1. Ta2O5 (space group Cmmm, no. 65), biaxially strained by -1% in the (001) plane: PET-OMAD-S (machine-learned potential) energy difference ΔE with respect to the unstrained lattice 5.090 meV atom⁻¹, mean in-plane normal stress in the tension-positive convention -6.068 GPa
2. ZrTi2Ni4As4 (space group Pm, no. 6), holes in the valence band: HSE06+SOC Seebeck coefficient (1e+18 cm⁻³ doping, 600 K) 1 uV/K, Seebeck coefficient (1e+19 cm⁻³ doping, 600 K) 1 uV/K, Seebeck coefficient (1e+20 cm⁻³ doping, 600 K) 7 uV/K, Seebeck coefficient (1e+21 cm⁻³ doping, 600 K) 31 uV/K
3. KNa5(C2O4)3 (space group P-1, no. 2): r2SCAN+rVV10 K0 42 GPa
4. CaPt4Ga6 (space group P-6m2, no. 187): r2SCAN imaginary dielectric function ε2 (interband only) at 0.5 eV 107, imaginary dielectric function ε2 (interband only) at 0.75 eV 75, imaginary dielectric function ε2 (interband only) at 1 eV 42, imaginary dielectric function ε2 (interband only) at 1.25 eV 37, imaginary dielectric function ε2 (interband only) at 1.5 eV 27, imaginary dielectric function ε2 (interband only) at 2 eV 15
5. CdGaSbSe (space group R3m, no. 160): r2SCAN+SOC (remark: The undoped crystal's own electrons and holes change the coefficient by 10 μV/K or more up to 10¹⁸ per cm³ at 600 K and up to 10¹⁸ at 900 K, and the second set's often at heavier doping and lower temperature too. Those values hang on the gap, and on giving electrons and holes the same relaxation time. r2SCAN usually makes a gap too narrow. HSE06 gives these bands a gap of 0.74 eV) undoped Seebeck coefficient at 300 K in the density-of-states scattering model -691 uV/K, undoped Seebeck coefficient at 600 K in the density-of-states scattering model -370 uV/K, undoped Seebeck coefficient at 900 K in the density-of-states scattering model -254 uV/K
6. Hf2ZrFeIr2Al3 (space group Cm, no. 8): r2SCAN V/N 17 A^3/atom
7. SiN1.333 glass, Ba substituting for Si: HSE06 (remark: this method failed its lab check in oxides; a learned potential made the glass) standard deviation of the (0/-1) charge transition level above the VBM across sites 1.07 eV, standard deviation of the (-1/-2) charge transition level above the VBM across sites 0.45 eV, standard deviation of the (0/-2) charge transition level above the VBM across sites 0.71 eV
8. Pd7AgTe2 (space group I4/mmm, no. 139): r2SCAN calculated electronic band gap Eg with SOC included 0.00 eV